DFT results

## CsCa2TaO5 in Immm
MACE-MPA-0 (machine-learned potential) results
unit cell volume: 278.7 Å³
number of atoms in the cell: 18

## Ba2Ca2ZnCd in Pm
r2SCAN meta-GGA results
unit cell volume: 246.1 Å³
number of formula units Z: 1

## MgTaVO6 in Amm2
PBE+U results
cell volume: 292.0 Å³
number of formula units Z: 2
volume per atom: 16.22 Å³

## ordered Sc0.6Ga0.4N in Immm
PET-OMat-S (machine-learned potential) results
unit-cell volume (20 atoms): 217.4 Å³

## Pb2ZrNbO6 in Pmm2
DFT (PBE) results
cell volume V (10 atoms): 145.1 Å³

## VRu2Si in Fm-3m
r2SCAN meta-GGA results
remark: not the ground state
cell volume V (16 atoms): 206.0 Å³
volume per atom: 12.87 Å³

## Cd4SSeTe2 in Pmm2
PET-MAD-S 1.6 (machine-learned potential) results
conventional cell volume (8 atoms): 198.7 Å³

## GdCo4Al in P6/mmm
PBE+U results
unit-cell volume (18 atoms): 259.0 Å³

## ilmenite-type MgGeO3 in R-3
DFT (PBEsol) results
conventional cell volume (hexagonal axes): 293.4 Å³
number of atoms in the cell: 30

## GaAl4P4As in I-4
DFT (PBEsol) results
unit cell volume: 417.3 Å³
number of formula units Z: 2

## CSi3 in P-6m2
DFT (PBEsol) results
unit cell volume (Z = 2): 116.2 Å³

## NiSeS in P2_13
DFT (PBEsol) results
unit cell volume: 182.4 Å³
number of formula units Z: 4
volume per atom: 15.20 Å³

## Sr3Cu2Mo4O16 in P-4
r²SCAN+U results
unit cell volume: 353.0 Å³
number of atoms in the cell: 25

## perovskite BaHfS3
DFT (PBE) results
conventional cell volume: 497.0 Å³
number of formula units Z: 4
volume per atom: 24.85 Å³

## AgAu in P4/mmm
DFT (PBE) results
unit cell volume (2 atoms): 35.96 Å³
volume per atom: 17.98 Å³

## RbYSe2 in R-3m
r²SCAN+rVV10 results
cell volume V (hexagonal axes, 12 atoms): 361.9 Å³

## YSc2Ga3N6 in P-3m1
r2SCAN meta-GGA results
cell volume V: 131.0 Å³
number of formula units Z: 1

## LaAlGa2 in P-3m1
DFT-LDA results
volume of the unit cell: 177.3 Å³
number of formula units Z: 2

## La3Ni2RhZn3 in P-62m
r2SCAN meta-GGA results
unit cell volume: 181.3 Å³
number of formula units Z: 1
volume per atom: 20.15 Å³

## zinc-blende HfC in F-43m
DFT-LDA results
unit-cell volume (Z = 4): 122.1 Å³

## Al2PAs in P-4m2
DFT (PBEsol) results
unit cell volume: 87.68 Å³
number of formula units Z: 1

## YPt2In in Amm2
r2SCAN meta-GGA results
cell volume V: 163.6 Å³
number of atoms in the cell: 8

## AgCl3 in R-3m
GFN1-xTB (tight binding) results
unit cell volume (hexagonal axes, Z = 3): 311.3 Å³
volume per atom: 25.94 Å³

## Pt5PdZn4 in P4/mmm
PET-OMat-S (machine-learned potential) results
cell volume V: 147.9 Å³
number of atoms in the cell: 10
volume per atom: 14.79 Å³